Calculated properties

[r2SCAN meta-GGA] Ti₆Fe₅Co (Cmmm): resistivity × MFP, worst axis = 19.8 ×10⁻¹⁶ Ω m², spin polarization of the current = 6 %